Mo$_{13}$Ti$_{3}$ (013) (space group Amm2, orthorhombic) was studied in DFT-r2SCAN, where its surface energy σ equals 3.2 J m⁻².

SnPb$_{3}$Te$_{4}$ (001) (space group P4/mmm, tetragonal) (outermost layer PbTe, subsurface SnTe, from the bulk band edges) was studied in DFT-HSE06, where its surface electron affinity χ equals 3.4 eV.

Within r2SCAN+rVV10, KCsSiOS$_{2}$ (space group P$\bar{1}$, triclinic) is found to have an E above hull of 32 meV/atom, a cohesive energy (E$_{coh}$) of 4.38 eV/atom and a crystallographic density D$_{x}$ of 2.94 g/cm^3.

Within r2SCAN+rVV10, Bi$_{3}$In$_{4}$ (space group R$\bar{3}$, rhombohedral) is found to have a 15 component of the elastic stiffness tensor in Voigt notation of 0.6 GPa.